First-principles data

Calculations on LiPt<sub>2</sub>Al<sub>4</sub> [No. 166] with r2SCAN yield a cell volume (hexagonal axes) of 320.9 Å³ and a number of atoms in the cell of 21. Calculations on Ti<sub>4</sub>MoN<sub>5</sub> [No. 87] with r2SCAN yield a cell volume (20 atoms) of 191.8 Å³. With r2SCAN, we obtain for K<sub>2</sub>CaPbI<sub>6</sub> [No. 225] a cell volume (40 atoms) of 1948 Å³. With MACE-MPA-0 (machine-learned potential), we obtain for V<sub>2</sub>Ru [No. 12] a cell volume (6 atoms) of 81.08 Å³.